First-principles data

With DFT-r2SCAN, we obtain for Ag1 S2 Y1 (P-421m, tetragonal) a unit cell volume of 175.1 Å³, a number of atoms in the cell of 8 and a volume per atom of 21.89 Å³.